Computed values

## GeB4O7 (Pmn21), start: r²SCAN
G0W0@r2SCAN results
lowest direct r2SCAN+G0W0 bandgap: 7.50 eV
offset of the smallest direct gap above the band gap in G0W0 starting from r2SCAN: 0.68 eV

## CsSnS3 (P-1), start: r²SCAN
G0W0@r2SCAN results
lowest direct r2SCAN+G0W0 bandgap: 3.52 eV
offset of the smallest direct gap above the band gap in G0W0 starting from r2SCAN: 0.10 eV
measured: band gap 2.44 eV (triclinic)